DFT results

At the PET-OMAD-S (machine-learned potential) level, beryllium (Be) (#194) shows a mean linear thermal expansion coefficient at 300 K of 12.77 10⁻⁶/K, a mean Grüneisen parameter at 300 K of 1.376, a heat capacity at constant pressure at 300 K of 15.91 J/(mol K) and an entropy at 298.15 K of 8.956 J/(mol K). In experiments on it, the linear thermal expansion coefficient is 12.3 10⁻⁶/K (273 to 373 K), the Grüneisen parameter is 1.17, the heat capacity is 15.84 J/(mol K) (293 K) and the standard entropy is 9.5 J/(mol K) (hcp, 298 K). At the PET-OMAD-S (machine-learned potential) level, Sc6B2InSn (#225) shows a mean linear thermal expansion coefficient at 300 K of 9.020 10⁻⁶/K, a mean Grüneisen parameter at 300 K of 1.139, a heat capacity at constant pressure at 300 K of 222.9 J/(mol K) and an entropy at 298.15 K of 292.9 J/(mol K). At the r2SCAN level, chalcopyrite MgSiAs2 (I-42d) shows a mean linear thermal expansion coefficient at 300 K of 4.381 10⁻⁶/K, a mean Grüneisen parameter at 300 K of 0.550, a heat capacity at constant pressure at 300 K of 88.72 J/(mol K) and an entropy at 298.15 K of 113.08 J/(mol K). According to r2SCAN, zircon-type ZrSiO4 has a mean linear thermal expansion coefficient at 300 K of 2.821 10⁻⁶/K, a mean Grüneisen parameter at 300 K of 0.760, a heat capacity at constant pressure at 300 K of 99.42 J/(mol K) and an entropy at 298.15 K of 83.40 J/(mol K). As measured, it has a linear thermal expansion coefficient of 4.6 10⁻⁶/K (zircon, ceramic, mean up to 1000 C), a Grüneisen parameter of 0.99 (zircon, from thermal expansion, bulk modulus and specific heat, from elastic constants), a heat capacity of 98.4 J/(mol K) (zircon, 298 K) and a standard entropy of 84 J/(mol K) (zircon, 298 K). At the PET-OMAD-S (machine-learned potential) level, B2 CoAl (Pm-3m) shows a mean linear thermal expansion coefficient at 300 K of 9.592 10⁻⁶/K, a mean Grüneisen parameter at 300 K of 1.636, a heat capacity at constant pressure at 300 K of 43.48 J/(mol K) and an entropy at 298.15 K of 42.36 J/(mol K). When it is measured, the standard entropy is 54.4 J/(mol K) (cubic, 298 K). According to r2SCAN, Mg4Ag3PtSb4 (#215) has a mean linear thermal expansion coefficient at 300 K of 15.00 10⁻⁶/K, a mean Grüneisen parameter at 300 K of 1.836, a heat capacity at constant pressure at 300 K of 295.4 J/(mol K) and an entropy at 298.15 K of 456.7 J/(mol K). At the r2SCAN level, Cu (Fm-3m) shows a mean linear thermal expansion coefficient at 300 K of 14.34 10⁻⁶/K, a mean Grüneisen parameter at 300 K of 2.027, a heat capacity at constant pressure at 300 K of 24.29 J/(mol K) and an entropy at 298.15 K of 31.70 J/(mol K). In experiments on it, the linear thermal expansion coefficient is 17 10⁻⁶/K (mean value), the Grüneisen parameter is 2 (fcc), the heat capacity is 24.7 J/(mol K) (323 K, at about 50 C) and the standard entropy is 33.3 J/(mol K) (fcc, 298 K). At the PBEsol level, BeCd3Te4 (Cm) shows a mean linear thermal expansion coefficient at 300 K of 5.114 10⁻⁶/K, a mean Grüneisen parameter at 300 K of 0.525, a heat capacity at constant pressure at 300 K of 190.08 J/(mol K) and an entropy at 298.15 K of 344.32 J/(mol K). At the r2SCAN level, calcite-type gallium borate (GaBO3) (#167) shows a mean linear thermal expansion coefficient at 300 K of 5.747 10⁻⁶/K, a mean Grüneisen parameter at 300 K of 1.240, a heat capacity at constant pressure at 300 K of 75.80 J/(mol K) and an entropy at 298.15 K of 60.30 J/(mol K). According to r2SCAN, Ca4H5F3 (#215) has a mean linear thermal expansion coefficient at 300 K of 14.83 10⁻⁶/K, a mean Grüneisen parameter at 300 K of 1.380, a heat capacity at constant pressure at 300 K of 192.4 J/(mol K) and an entropy at 298.15 K of 189.7 J/(mol K). According to r2SCAN, zircon-type yttrium orthovanadate (YVO4) has a mean linear thermal expansion coefficient at 300 K of 3.834 10⁻⁶/K, a mean Grüneisen parameter at 300 K of 0.691, a heat capacity at constant pressure at 300 K of 110.76 J/(mol K) and an entropy at 298.15 K of 113.04 J/(mol K). In the lab, it shows a linear thermal expansion coefficient of 7.3 10⁻⁶/K and a heat capacity of 104 J/(mol K) (single crystal, 300 K). According to r2SCAN, Zr2SiGeO8 (#119) has a mean linear thermal expansion coefficient at 300 K of 2.738 10⁻⁶/K, a mean Grüneisen parameter at 300 K of 0.702, a heat capacity at constant pressure at 300 K of 208.6 J/(mol K) and an entropy at 298.15 K of 186.8 J/(mol K).